DFT results

1. MoVTe₄ (space group P3̄m1), +1% biaxial strain parallel to (0001): PBEsol+DMFT Sommerfeld parameter γ 20.958 mJ/(mol K²)
2. AgIn₅S₈ (space group F4̄3m): r²SCAN phonon contribution to the entropy (T = 50 K) 63 J/(mol K), phonon contribution to the entropy (T = 100 K) 165 J/(mol K), phonon contribution to the entropy (T = 200 K) 340 J/(mol K), phonon contribution to the entropy (T = 298 K) 465 J/(mol K), phonon contribution to the entropy (T = 600 K) 697 J/(mol K), phonon contribution to the entropy (T = 1000 K) 874 J/(mol K)
3. LaAsO₃ (space group P2₁/c): r²SCAN phonon contribution to the entropy (T = 50 K) 9.5 J/(mol K), phonon contribution to the entropy (T = 100 K) 33.5 J/(mol K), phonon contribution to the entropy (T = 200 K) 80.5 J/(mol K), phonon contribution to the entropy (T = 298 K) 117.0 J/(mol K), phonon contribution to the entropy (T = 600 K) 194.0 J/(mol K), phonon contribution to the entropy (T = 1000 K) 255.0 J/(mol K)
4. BaSi₆N₈ (space group Imm2): r²SCAN Cv(50 K) 22 J/(mol K), Cv(100 K) 64 J/(mol K), Cv(200 K) 150 J/(mol K), Cv(298 K) 218 J/(mol K), Cv(600 K) 315 J/(mol K), Cv(1000 K) 350 J/(mol K)
5. melt-quenched amorphous 45B₂O₃-32Al₂O₃-23P₂O₅ (mol%): r2SCAN+rVV10 (remark: a learned potential made the glass) vibrational entropy at 300 K 1.64 k_B per atom, zero-point energy per atom 113 meV atom⁻¹
6. Co₂Ni₂Pt₅ (space group C2/m): r²SCAN energy above the convex hull 39 meV atom⁻¹, cohesive energy per atom 5.34 eV per atom, electronic DOS g(EF) 0.80 per eV per atom, γ_band 16.92 mJ/(mol K²), ρ 16.5 g/cm³, formation energy with SOC -0.095 eV per atom
7. Dy2Fe2Si2C (space group C2/m): r²SCAN Cv(50 K) 31.5 J/(mol K), Cv(100 K) 77.7 J/(mol K), Cv(200 K) 128.1 J/(mol K), Cv(298 K) 148.4 J/(mol K), Cv(600 K) 166.6 J/(mol K), Cv(1000 K) 171.5 J/(mol K)
8. ZrTaRu (space group I4mm): PBEsol+DMFT Sommerfeld parameter γ 2.799 mJ/(mol K²)
9. melt-quenched amorphous Si₅₄H₄₆ (1.704 g/cc): r2SCAN+rVV10 (remark: a learned potential made the glass) vibrational entropy at 300 K 1.79 k_B per atom, zero-point energy per atom 128 meV atom⁻¹
10. G-phase Nb₆Fe₁₆Si₇ (space group Fm3̄m): r²SCAN energy above the convex hull 76 meV atom⁻¹, cohesive energy per atom 5.34 eV per atom, electronic DOS g(EF) 0.60 per eV per atom, γ_band 40.9 mJ/(mol K²), ρ 7.43 g/cm³
11. Co₂GaGe (space group Fm3̄m): PBEsol+DMFT Sommerfeld parameter γ 25.924 mJ/(mol K²)
12. Al₂CS (space group I4̄2d): GGA-PBEsol lowest Γ-point phonon frequency excluding acoustic modes (imaginary reported as negative) 183.4 cm⁻¹, direction-averaged optical dielectric constant 6.703, average linear thermal expansion coefficient at 300 K 4.397 ×10⁻⁶ K⁻¹, mode-averaged Grüneisen parameter at T = 300 K 0.767, heat capacity Cp at 300 K 73.76 J/(mol K), entropy at 298.15 K 66.44 J/(mol K)
13. MoWB4 (space group R3m), 1 + 1 superlattice: PBEsol+DMFT Sommerfeld parameter γ 4.680 mJ/(mol K²)
14. V₃Te₂ (space group I4/mmm): PBEsol+DMFT Sommerfeld parameter γ 12.990 mJ/(mol K²)
15. Rb₂Hg₃ZnF₁₂ (space group R3̄m): r²SCAN energy above the convex hull 64 meV atom⁻¹, cohesive energy per atom 2.75 eV per atom, electronic DOS g(EF) 0.26 per eV per atom, γ_band 11.0 mJ/(mol K²), ρ 5.16 g/cm³, formation energy with SOC -1.920 eV per atom
16. CaCu₂Sb₂ (space group P4/nmm): r²SCAN energy above the convex hull 44 meV atom⁻¹, cohesive energy per atom 3.42 eV per atom, electronic DOS g(EF) 0.25 per eV per atom, γ_band 2.95 mJ/(mol K²), ρ 6.34 g/cm³, formation energy with SOC -0.429 eV per atom
17. melt-quenched amorphous 25In₂O₃-28.7SnO₂-28.7ZnO-17.5WO₃ (mol%): r2SCAN+rVV10 (remark: a learned potential made the glass) vibrational entropy at 300 K 2.63 k_B per atom, zero-point energy per atom 64.9 meV atom⁻¹
18. Al₂BP₃ (space group I4̄m2): PET-OMAD-S (machine-learned potential) lowest Γ-point phonon frequency excluding acoustic modes (imaginary reported as negative) 119.8 cm⁻¹, average linear thermal expansion coefficient at 300 K 3.582 ×10⁻⁶ K⁻¹, mode-averaged Grüneisen parameter at T = 300 K 0.576, heat capacity Cp at 300 K 116.88 J/(mol K), entropy at 298.15 K 109.98 J/(mol K)
19. Ti2Fe2CoIrGa2 (space group P-4m2): r²SCAN energy above the convex hull 60 meV atom⁻¹, cohesive energy per atom 5.00 eV per atom, electronic DOS g(EF) 0.06 per eV per atom, γ_band 1.12 mJ/(mol K²), ρ 9.85 g/cm³, formation energy with SOC -0.466 eV per atom
20. HfTa2Mn3 (space group P4/mmm), (110) surface, 4.3 Å film: PBEsol+DMFT Sommerfeld parameter γ 75.84 mJ/(mol K²)
21. melt-quenched amorphous Si₃₁C₃₈H₃₁ (2.325 g/cc): r2SCAN+rVV10 (remark: a learned potential made the glass) vibrational entropy at 300 K 0.972 k_B per atom, zero-point energy per atom 160 meV atom⁻¹
22. Ca₂NiZn (space group R3m): r2SCAN+rVV10 energy above the convex hull 15 meV atom⁻¹, cohesive energy per atom 2.92 eV per atom, electronic DOS g(EF) 0.59 per eV per atom, γ_band 5.56 mJ/(mol K²), ρ 3.22 g/cm³
23. IO₂F (space group P2₁2₁2₁): r2SCAN+rVV10 Cv(50 K) 18.4 J/(mol K), Cv(100 K) 40.8 J/(mol K), Cv(200 K) 66.0 J/(mol K), Cv(298 K) 78.8 J/(mol K), Cv(600 K) 92.8 J/(mol K), Cv(1000 K) 97.2 J/(mol K)
24. melt-quenched amorphous Y₀.₃₉Hf₀.₃₁Zr₀.₃O₁.₁₁₉N₀.₄₅₇: r2SCAN+rVV10 (remark: a learned potential made the glass) vibrational entropy at 300 K 2.48 k_B per atom, zero-point energy per atom 64.4 meV atom⁻¹
25. melt-quenched amorphous 63.2SiO₂-21.8GeO₂-8.6Nb₂O₅-6.3Ga₂O₃ (mol%): r2SCAN+rVV10 (remark: a learned potential made the glass) vibrational entropy at 300 K 2.02 k_B per atom, zero-point energy per atom 91.3 meV atom⁻¹
26. CoAu₇ (space group I4/mmm), at the lattice parameters of CoPd₇: PBEsol+DMFT Sommerfeld parameter γ 71.496 mJ/(mol K²)
27. Cu₂AuAl (space group I4/mmm): r²SCAN energy above the convex hull 0.0 meV atom⁻¹, cohesive energy per atom 3.94 eV per atom, electronic DOS g(EF) 0.27 per eV per atom, γ_band 2.52 mJ/(mol K²), ρ 10.72 g/cm³, formation energy with SOC -0.258 eV per atom
28. amorphous Ta58La42 oxide: r2SCAN+rVV10 (remark: a learned potential made the glass) vibrational entropy at 300 K 2.69 k_B per atom, zero-point energy per atom 64.6 meV atom⁻¹
29. Zr₅CuGe₃ (space group P6₃/mcm): r²SCAN energy above the convex hull 49 meV atom⁻¹, cohesive energy per atom 5.62 eV per atom, electronic DOS g(EF) 0.67 per eV per atom, γ_band 14.13 mJ/(mol K²), ρ 7.29 g/cm³
30. GaAl2N3 (space group Cmc21): a learned potential, quasi-harmonic to first order, at constant pressure, without any electrons' part, on a structure that the potential relaxed and DFT didn't molar heat capacity Cp at 300 K using a machine-learning force field 94.8 J/(mol K)
31. Ba2CaCu2ZnO6 (space group P4/mmm): PBEsol+DMFT Sommerfeld parameter γ 9.41 mJ/(mol K²)
32. CrN2 (space group P-6m2): harmonic phonons in HSE06 (as a correction to r2SCAN's) upper edge divided by lower edge of the lowest-frequency gap in the HSE06 phonon spectrum (set to 1 without a gap) 1.27, zero-point vibrational energy calculated with HSE06 118.6 meV atom⁻¹, HSE06 vibrational entropy S_vib at 298 K 22.2 J/(mol K), HSE06 harmonic constant-volume heat capacity CV at 298 K 38.1 J/(mol K)